{"compound": "B₆N₅P", "space_group": "Cm", "method": "GFN1-xTB (tight binding)", "unit cell volume [Å³]": 254.7, "number of formula units Z": 2}
{"compound": "Xe", "space_group": "Im-3m", "method": "LDA", "unit cell volume (2 atoms) [Å³]": 100.9}
{"compound": "SnMoS4", "space_group": "P3m1", "method": "rev-vdW-DF2", "unit cell volume (Z = 1) [Å³]": 122.4}
{"compound": "In₂Al₂N₃P", "space_group": "R3m", "method": "GGA-PBEsol", "unit cell volume (hexagonal axes, 24 atoms) [Å³]": 353.0}
{"compound": "TaNb₂Au", "space_group": "P4/nmm", "method": "GGA-PBEsol", "unit cell volume (Z = 2) [Å³]": 139.0}
{"compound": "LuWO₄", "space_group": "Cmmm", "method": "PET-OMat-S (machine-learned potential)", "unit cell volume [Å³]": 155.6, "number of formula units Z": 2}
{"compound": "Zr2AlN", "space_group": "Cmcm", "method": "r²SCAN", "unit cell volume [Å³]": 254.2, "number of atoms in the cell": 16, "volume per atom [Å³]": 15.89}
{"compound": "Y3C", "space_group": "R-3m", "method": "PET-OMAD-S (machine-learned potential)", "unit cell volume (hexagonal axes, Z = 3) [Å³]": 294.9, "volume per atom [Å³]": 24.58}
{"compound": "ordered GaAs₀.₂₅P₀.₇₅", "space_group": "Amm2", "method": "GFN1-xTB (tight binding)", "unit cell volume (16 atoms) [Å³]": 384.2}
{"compound": "ScTaTiFe3", "space_group": "I4/mmm", "method": "r2SCAN+rVV10", "unit cell volume (24 atoms) [Å³]": 329.5}
{"compound": "In₆P₄AsSb", "space_group": "P3m1", "method": "GFN1-xTB (tight binding)", "unit cell volume (12 atoms) [Å³]": 334.4, "volume per atom [Å³]": 27.87}
{"compound": "cubic perovskite rubidium magnesium trifluoride", "space_group": "Pm3̄m", "method": "GGA-PBEsol", "unit cell volume [Å³]": 66.67, "number of atoms in the cell": 5}
{"compound": "Ti₃AlN", "space_group": "R3̄m", "method": "PET-OMat-S (machine-learned potential)", "unit cell volume (hexagonal axes, Z = 3) [Å³]": 211.2, "volume per atom [Å³]": 14.08}
{"compound": "LaRh₃O₆", "space_group": "C2/m", "method": "r²SCAN", "unit cell volume (Z = 2) [Å³]": 267.2}
{"compound": "Rb₂ZnO₂", "space_group": "I4/mmm", "method": "LDA", "unit cell volume [Å³]": 205.5, "number of atoms in the cell": 10}
{"compound": "LuGa₂AlO₆", "space_group": "Cm", "method": "GGA-PBE", "unit cell volume [Å³]": 243.3, "number of formula units Z": 2}